* stibnite-type BiSbSe₃, V_Bi center: r2SCAN+rVV10 with HSE06 band edges (remark: further charges may be stable) transition level above valence band (+1/-3) 0.67 eV, transition level below conduction band (+1/-3) 0.67 eV
* ZrRhAs [F4̄3m]: r2SCANh theoretical band gap 1.89 eV
* NdPt₂ (111)/hafnium ditelluride (0001) interface: r2SCAN+rVV10 work of separation 1.40 J/m², shortest distance across 2.57 Å, contact potential -0.684 eV
* BaRh₂In₂ [C2/m]: r2SCAN elastic constant (C46) 9.7 GPa
* BaPd₄F₁₂ [Im3̄m]: r2SCAN unscreened plasma energy of free electrons 2.25 eV, lowest plasmon 2.82 eV, width of clear window above plasmon 2.66 eV, sunlight absorbed by an opaque piece 59 %, daylight through a 10 nm film 58 %, mean interband ε2 from 800 to 2500 nm 6.7
* SrCaMg₄Zn₂Sn₂ [Amm2]: HSE06 theoretical band gap 0.00 eV
* Cd8S6TeSe [Pm]: B3LYP theoretical band gap 2.14 eV
* BiRhS [P2₁3]: Boltzmann equation in the hybrid HSE06 share of the lattice thermal conductivity that is tunnelling between modes at 300 K by the Boltzmann equation in HSE06 0.24 %, ratio of the best direction's lattice thermal conductivity to the worst's at 300 K by the Boltzmann equation in HSE06 1.00, lattice thermal conductivity in its worst direction at 300 K by the Boltzmann equation in HSE06 30.02 W/(m K), mean width of the phonons, as a share of their frequency, at 300 K by the Boltzmann equation in HSE06 0.46 %, mean lattice thermal conductivity in HSE06 at 300 K 30.02 W/(m K)
* InAl₂NP₂ [Imm2], (100) surface, thickness t = 3.8 Å: vdW-DF2 surface electron affinity 3.31 eV
* Li2SnV2O6 [Pnma], u: 8.0, double counting: following, bands: pbesol, kelvin: 600: PBEsol+DMFT at 600 K with U = 8 eV magnetic ions' share of the states at the poorer edge of the gap by DMFT, taken as 0 if there is no gap or a wide band sets it 86 %
* Tl₂PdCl₃Br [Amm2], -0.8% [001] uniaxial strain: MACE-MPA-0 (machine-learned potential) energy relative to the unstrained cell 0.086 meV/atom, uniaxial stress, positive in tension -0.094 GPa
* MgZnO2 [P3m1]: r2SCAN highest phonon frequency 666 cm-1, highest longitudinal phonon frequency at gamma 666 cm-1, mean phonon frequency 361 cm-1, Debye temperature of the mean phonon frequency 693 K, widest phonon gap 0 cm-1, zero point energy 67.2 meV/atom
* Mn₂VO₄ [Cm]: HSE06 theoretical band gap 1.11 eV
* α-quartz SiO₂ [P3₂21], C_Si-Oᵢ pair: HSE06 binding energy (positive if they attract) (Fermi level at mid-gap) 1.16 eV, binding energy (positive if they attract) (between neutral defects) 1.16 eV
* trigonal silica (101̄0)/4H silicon carbide (112̄0) interface: r2SCAN+rVV10 shortest distance across 1.65 Å
* AgGa(SeO4)2 [C2/m], holes: r2SCAN with spin–orbit coupling (remark: The holes are so heavy that they may hop rather than move in bands, which the calculation assumes) highest power factor over relaxation time (300 K) 10 ×10¹⁰ W/(m K² s), highest power factor over relaxation time (600 K) 9.1 ×10¹⁰ W/(m K² s), highest power factor over relaxation time (900 K) 8.8 ×10¹⁰ W/(m K² s)
* URuGa5 [P4/mmm]: r2SCAN electrons per atom (filled shells, Ga 4s) 1.0, band centre from the Fermi level (filled shells, Ga 4s) -6.18 eV, electrons per atom (filled shells, Ga 4p) 1.8, band centre from the Fermi level (filled shells, Ga 4p) -3.12 eV
* Li3Bi2PuS6 [C2/m]: r2SCAN sizes of spin moments (with spin-orbit coupling, Pu) 4.55 μB
* Sr₂Ir₄AlGe₃ [P4̄m2]: r2SCAN interband ε2 (0.5 eV) 58, interband ε2 (0.75 eV) 49, interband ε2 (1 eV) 32, interband ε2 (1.25 eV) 25, interband ε2 (1.5 eV) 21, interband ε2 (2 eV) 15
* K₃Hg₁₁ [Immm]: r2SCAN reflectance (450 nm) 57 %, reflectance (550 nm) 46 %, reflectance (633 nm) 46 %, reflectance (650 nm) 47 %
* Na3CePu2S6 [C2/m]: r2SCAN shifted to the HSE06 gap theoretical onset above band gap 0.42 eV, onset of direct absorption at 10 per μm 3.85 eV, direct absorption at 589 nm 0.00 per μm, efficiency of an ideal solar cell 0.5 μm thick by direct absorption 7.4 %
* Ta₆W₂Mo [C2/m]: r2SCAN states at the Fermi level 0.84 per eV per atom
* platinum (110)/zirconium ditelluride (0001) interface: r2SCAN+rVV10 work of separation 1.50 J/m², shortest distance across 2.51 Å, contact potential 0.417 eV
* Na₃GaRh₂O₆ [C2/m]: r2SCAN energy above hull 0.0 meV/atom, cohesive energy 4.43 eV/atom, density 5.76 g/cm³